Calculated properties

| compound | symmetry | system | method | remark | result |
|---|---|---|---|---|---|
| Rb2HgAcF8 | P-1 | - | DFT (r2SCAN) | - | average partial charge on rubidium by Bader partitioning 0.91 e; average partial charge on mercury by Bader partitioning 1.61 e; average partial charge on actinium by Bader partitioning 2.48 e; average partial charge on fluorine by Bader partitioning -0.74 e |
| VCr2C2 | Cmcm | (001) surface, ending in Cr over C | DFT (r2SCAN) | - | work function Φ 4.10 eV |
| chalcopyrite InGaP2 | I-42d | - | DFT (r2SCAN) | - | fixed-lattice dE_VBM/dT at 300 K 0.12 meV/K; zero-point renormalization of the valence band maximum at fixed lattice parameters 28 meV; phonon-induced shift of the valence band top at T = 300 K in a fixed cell 53 meV |
| BaLu₂O₄ | Pnma | - | DFT (r2SCAN) | - | thermal pressure slope ∂Pth/∂T along a at 300 K 3.6 MPa/K; temperature derivative of thermal pressure in the b direction at 300 K 3.8 MPa/K; temperature derivative of thermal pressure in the c direction at 300 K 3.5 MPa/K |
| KNaSO₄ | P3m1 | - | DFT (r2SCAN) | - | band gap Eg neglecting spin-orbit coupling (r2SCAN) 6.01 eV |
| CsAg | Pm-3m | (211) surface | DFT (r2SCAN) | perhaps lowered by a distortion | E_surf 0.13 J/m^2 |
| MgHgO₂ | R3̄m | - | DD-RSH-CAM | - | computed band gap 4.09 eV |
| amorphous tin gallium indium oxide (Ga/(Sn+Ga+In) = 0.18, In/(Sn+Ga+In) = 0.16) | - | - | r2SCAN with HSE06's shift | a learned potential made the glass | RI at 633 nm 2.076 |
| orthorhombic KAs (001)/tetragonal Ba₃In₂O₆ (001) heterojunction | - | - | r2SCAN+rVV10 with HSE06 band edges | - | valence band offset (KAs relative to Ba₃In₂O₆) 2.13 eV; conduction band offset (KAs relative to Ba₃In₂O₆) 1.36 eV |
| TaNbOs₈ | Amm2 | - | DFT (r2SCAN) | - | density 20.11 g/cm3; formation energy with respect to competing phases 65 meV/atom; E_coh 7.94 eV atom⁻¹; D(EF) 0.65 per eV per atom |
| L21 VNi₂Al | - | Hg-for-Al substitution (Hg_Al), 1 in 8 | GAM | - | substitution energy E_sub 2.53 eV |
| cadmium carbodiimide (CdCN₂) | R3̄m | +1.5% uniaxial strain along [11-20], other dimensions held | DFT (PBEsol) | - | lowest Γ-point phonon frequency excluding acoustic modes (imaginary reported as negative) 177.2 cm-1; average electronic part of the relative permittivity 4.606; zero-frequency electronic refractive index (directional average) 2.146 |
| Sr₃Ag₂Sn₂P₄ | P3̄m1 | - | DFT (r2SCAN) | without LO-TO splitting | maximum zone-center phonon frequency (no LO-TO splitting) 291 cm-1 |
| Ag₂GeS₂Te | Imm2 | - | DFT (PBEsol) | - | bulk modulus B 59 GPa |
| Ra₂ZnPuO₆ | Fm3̄m | - | DFT (r2SCAN) | - | energy offset ΔE to the next same-spin valence band 0.86 eV |
| K₃B₉C₁₉N₄ | R3m | - | DFT (r2SCAN) | - | bulk modulus B 104 GPa |
| RbHgInI₄ | C2/m | - | r2SCAN+rVV10 | - | energy above the convex hull 64 meV/atom; E_coh 2.24 eV atom⁻¹; density 4.75 g/cm3; energy of formation including the spin-orbit interaction -0.786 eV atom⁻¹ |
| La2ZnSnO6 | R-3 | - | DFT (r2SCAN) | - | mean La Bader volume 18.2 Å3; mean Zn Bader volume 8.4 Å3; mean Sn Bader volume 9.4 Å3; mean O Bader volume 12.7 Å3 |
| amorphous Si₀.₅₃Ca₀.₄₇Ox | - | - | r2SCAN+rVV10 | a learned potential made the glass; this method failed its lab check; its conductivities tend to be low | 100 K thermal conductivity by the Allen-Feldman (AF) method 0.461 W/m-K; 150 K thermal conductivity by the Allen-Feldman (AF) method 0.612 W/m-K; 200 K thermal conductivity by the Allen-Feldman (AF) method 0.707 W/m-K; 250 K thermal conductivity by the Allen-Feldman (AF) method 0.770 W/m-K; 400 K thermal conductivity by the Allen-Feldman (AF) method 0.876 W/m-K; 500 K thermal conductivity by the Allen-Feldman (AF) method 0.912 W/m-K |
| Zr₅Ni₄Al | P4/m | - | DFT (r2SCAN) | - | linear strain along a (%) per 1% increase in volume 0.31; percent c-axis strain at 1% volumetric strain 0.38 |
| Fr₂EuP₂O₇ | C2/c | - | DFT (r2SCAN) | - | electron effective mass m* 0.41 m_0 |
| Ti₄InAlN₂ | Pmmn | - | DFT (r2SCAN) | - | bulk modulus B 161 GPa |
| MgCd₃Te₄ | I4̄2m | +1.5% biaxial strain in the (110) plane | DFT (r2SCAN) | - | electron effective mass m* 0.12 m_0 |
| Na2InAlTe4 | I-4 | - | DFT (PBEsol) | - | V/N 35.2 Å^3/atom |
| SeS | P1 | - | r2SCAN+rVV10 shifted to the HSE06 gap | - | computed absorption onset relative to the band gap 0.26 eV; direct-transition absorption onset at α = 10 × 10⁴ cm⁻¹ 2.61 eV; 589 nm absorption coefficient due to k-conserving transitions 0.00 per μm; ideal solar conversion efficiency of a 0.5 micron thick PV cell without phonon-assisted absorption 11.3 % |
| hexagonal BaAgSb (101̄0)/rhombohedral NaHoS₂ (0001) heterojunction | - | - | r2SCAN+rVV10 with HSE06 band edges | 4f levels left out | valence band offset (BaAgSb relative to NaHoS₂) 2.03 eV; conduction band offset (BaAgSb relative to NaHoS₂) -0.725 eV |
| ZnIn₄P₄S | R3m | - | r2SCAN+rVV10 | - | ab-plane hole mass 0.47 m_0; hole eff. mass (c direction) 21 m_0 |
| Cu3Ag2Zn4 | C2/m | - | DFT (r2SCAN) | - | C_abs/V of a small sphere in water (400–700 nm) 23 μm²/μm³; C_abs/V of a small sphere in water (700–1350 nm) 0.72 μm²/μm³ |
| ScBiO₃ | R3̄ | at 2 GPa | hybrid DFT (HSE06) | - | computed band gap 3.40 eV |
| Pd₂Zn₅ | P4/mbm | - | DFT (r2SCAN) | - | worst-axis resistivity scaling figure of merit ρ0 × λ 13.8 ×10⁻¹⁶ Ω m² |
| Ba3Co(CN)3 | P63/m | at 300 K | DFT (r2SCAN) | - | cutoff frequency for 50% of the phonon heat transport in 100 nm grains 49 cm-1 |
| LaBiO3 | R3c | at 300 K | DFT (r2SCAN) | - | cutoff frequency for 50% of the phonon heat transport 39 cm-1; cutoff frequency for 90% of the phonon heat transport 152 cm-1 |